Calculated properties

Within r²SCAN+rVV10, Ba₂LaAcO₄Br₂ (space group #38) is found to have a volume of the conventional unit cell (20 atoms) of 483.1 Å³.
Within Hartree-Fock, chalcopyrite ZnGeAs2 (space group I-42d) is found to have a volume of the conventional unit cell (Z = 4) of 385.2 Å³ and a volume per atom of 24.07 Å³.